At the r2SCAN+U level, CrVMo2O6 (R3, #146) (at 600 K) shows a frequency below which heat is carried in 100 nm grains (50%) of 110 cm-1 and a frequency below which heat is carried in 100 nm grains (90%) of 251 cm-1.
At the r2SCAN meta-GGA level, Sr$_2$MnN$_3$ (Cmce) (for T = 300 K) shows a frequency below which heat is carried in 100 nm grains (50%) of 71 cm-1 and a frequency below which heat is carried in 100 nm grains (90%) of 340 cm-1.
At the r2SCAN meta-GGA level, LiSrP (P6$_3$/mmc) (for T = 300 K) shows a frequency below which heat is carried in 100 nm grains (50%) of 82 cm-1 and a frequency below which heat is carried in 100 nm grains (90%) of 201 cm-1.
At the r2SCAN+rVV10 level, La$_3$AlS$_6$ (Cmc2$_1$) (for T = 300 K) shows a frequency below which heat is carried in 100 nm grains (50%) of 46 cm-1 and a frequency below which heat is carried in 100 nm grains (90%) of 126 cm-1.
According to r2SCAN meta-GGA, LuBiO4 (C2/c) (at 600 K) has a frequency below which heat is carried in 100 nm grains (50%) of 70 cm-1 and a frequency below which heat is carried in 100 nm grains (90%) of 358 cm-1.
At the r2SCAN+U level, GdCrO3 (Pnma) (at 300 K) shows a frequency below which heat is carried in 100 nm grains (50%) of 78 cm-1 and a frequency below which heat is carried in 100 nm grains (90%) of 293 cm-1.
At the r2SCAN meta-GGA level, Tl2Ag2US4 (C2/m, #12) (at 300 K) shows a frequency below which heat is carried in 100 nm grains (50%) of 33 cm-1 and a frequency below which heat is carried in 100 nm grains (90%) of 188 cm-1.
At the r2SCAN meta-GGA level, CaMg$_3$O$_4$ (Cmmm) (for T = 600 K) shows a frequency below which heat is carried in 100 nm grains (50%) of 165 cm-1 and a frequency below which heat is carried in 100 nm grains (90%) of 399 cm-1.
According to r2SCAN meta-GGA, Lu$_2$WO$_6$ (P2/c) (for T = 600 K) has a frequency below which heat is carried in 100 nm grains (50%) of 59 cm-1 and a frequency below which heat is carried in 100 nm grains (90%) of 234 cm-1.
According to r2SCAN meta-GGA, Sm$_3$WO$_6$(BO$_3$) (P6$_3$) (for T = 600 K) has a frequency below which heat is carried in 100 nm grains (50%) of 53 cm-1 and a frequency below which heat is carried in 100 nm grains (90%) of 228 cm-1.
At the r2SCAN+U+rVV10 level, SnMoO2 (P2/c) (at 600 K) shows a frequency below which heat is carried in 100 nm grains (50%) of 92 cm-1 and a frequency below which heat is carried in 100 nm grains (90%) of 248 cm-1.
At the r2SCAN meta-GGA level, Mg$_2$GeO$_4$ (magnesium orthogermanate) (Pnma) (for T = 600 K) shows a frequency below which heat is carried in 100 nm grains (50%) of 100 cm-1 and a frequency below which heat is carried in 100 nm grains (90%) of 248 cm-1.
According to r2SCAN+rVV10, Ba3Sr2CaTe6 (C2/m) (at 600 K) has a frequency below which heat is carried in 100 nm grains (50%) of 48 cm-1 and a frequency below which heat is carried in 100 nm grains (90%) of 86 cm-1.
According to r2SCAN meta-GGA, Mg$_3$ZnS$_4$ (P$\bar{4}$3m) (for T = 300 K) has a frequency below which heat is carried in 100 nm grains (50%) of 95 cm-1 and a frequency below which heat is carried in 100 nm grains (90%) of 189 cm-1.
According to r2SCAN meta-GGA, Sr$_4$N$_2$S (Cmcm) (for T = 300 K) has a frequency below which heat is carried in 100 nm grains (50%) of 68 cm-1 and a frequency below which heat is carried in 100 nm grains (90%) of 219 cm-1.
According to r2SCAN+rVV10, Fe2SeS (P4mm) (at 300 K) has a frequency below which heat is carried in 100 nm grains (50%) of 56 cm-1 and a frequency below which heat is carried in 100 nm grains (90%) of 152 cm-1.
According to r2SCAN+U, La$_2$CoCrO$_6$ (P2$_1$/c) (for T = 600 K) has a frequency below which heat is carried in 100 nm grains (50%) of 72 cm-1 and a frequency below which heat is carried in 100 nm grains (90%) of 319 cm-1.
According to r2SCAN meta-GGA, AgGeO(AsO$_4$) (C2/c) (for T = 600 K) has a frequency below which heat is carried in 100 nm grains (50%) of 90 cm-1 and a frequency below which heat is carried in 100 nm grains (90%) of 381 cm-1.
At the r2SCAN meta-GGA level, BaAlGeF (P4/nmm) (for T = 600 K) shows a frequency below which heat is carried in 100 nm grains (50%) of 75 cm-1 and a frequency below which heat is carried in 100 nm grains (90%) of 232 cm-1.
According to r2SCAN+U, FeSn(BO$_3$)$_2$ (P$\bar{1}$) (for T = 300 K) has a frequency below which heat is carried in 100 nm grains (50%) of 109 cm-1 and a frequency below which heat is carried in 100 nm grains (90%) of 265 cm-1.
At the r2SCAN+rVV10 level, Ba2MnSe3 (Pnma) (at 600 K) shows a frequency below which heat is carried in 100 nm grains (50%) of 43 cm-1 and a frequency below which heat is carried in 100 nm grains (90%) of 95 cm-1.
According to r2SCAN+rVV10, Ga$_2$Te$_5$ (digallium pentatelluride) (C2/m) (for T = 600 K) has a frequency below which heat is carried in 100 nm grains (50%) of 38 cm-1 and a frequency below which heat is carried in 100 nm grains (90%) of 91 cm-1.
At the r2SCAN meta-GGA level, BaLa$_2$Ta$_2$N$_6$ (I4/mmm) (for T = 600 K) shows a frequency below which heat is carried in 100 nm grains (50%) of 103 cm-1 and a frequency below which heat is carried in 100 nm grains (90%) of 477 cm-1.
At the r2SCAN+U level, Ca$_2$MnTa$_2$O$_8$ (C2/c) (for T = 300 K) shows a frequency below which heat is carried in 100 nm grains (50%) of 70 cm-1 and a frequency below which heat is carried in 100 nm grains (90%) of 464 cm-1.
At the r2SCAN+U level, MnCO3 (P2/c) (at 300 K) shows a frequency below which heat is carried in 100 nm grains (50%) of 91 cm-1 and a frequency below which heat is carried in 100 nm grains (90%) of 239 cm-1.
According to r2SCAN+U, CrZrSnO$_6$ (P4$_2$nm) (for T = 600 K) has a frequency below which heat is carried in 100 nm grains (50%) of 94 cm-1 and a frequency below which heat is carried in 100 nm grains (90%) of 248 cm-1.
According to r2SCAN+rVV10, BaGeSe$_2$ (Pmc2$_1$) (for T = 600 K) has a frequency below which heat is carried in 100 nm grains (50%) of 45 cm-1 and a frequency below which heat is carried in 100 nm grains (90%) of 104 cm-1.
According to r2SCAN+rVV10, Ba$_4$Te$_3$Se (Pmmm) (for T = 300 K) has a frequency below which heat is carried in 100 nm grains (50%) of 52 cm-1 and a frequency below which heat is carried in 100 nm grains (90%) of 88 cm-1.
According to r2SCAN meta-GGA, Sr$_3$YRhO$_6$ (R$\bar{3}$c) (for T = 300 K) has a frequency below which heat is carried in 100 nm grains (50%) of 89 cm-1 and a frequency below which heat is carried in 100 nm grains (90%) of 221 cm-1.
At the r2SCAN meta-GGA level, Sn2OF5 (C2/m) (at 300 K) shows a frequency below which heat is carried in 100 nm grains (50%) of 55 cm-1 and a frequency below which heat is carried in 100 nm grains (90%) of 284 cm-1.
According to r2SCAN+rVV10, FeVSe2 (P-4m2) (at 600 K) has a frequency below which heat is carried in 100 nm grains (50%) of 59 cm-1 and a frequency below which heat is carried in 100 nm grains (90%) of 140 cm-1.
At the r2SCAN+rVV10 level, KSbSeS (P$\bar{1}$) (for T = 300 K) shows a frequency below which heat is carried in 100 nm grains (50%) of 34 cm-1 and a frequency below which heat is carried in 100 nm grains (90%) of 125 cm-1.